Simulation summary

When P4Ta7 (C2/m, No. 12) is calculated with r²SCAN, the unit-cell volume (Z = 4) is 683.3 Å³ and the volume per atom is 15.53 Å³.
When CdO6Pb2Te (C2/c, No. 15) is calculated with r²SCAN, the unit-cell volume is 564.4 Å³ and the number of atoms in the cell is 40.